First-principles data

[rVV10] C16H16N2O4 in P-1, no. 2: unit cell volume (38 atoms) = 343.4 Å³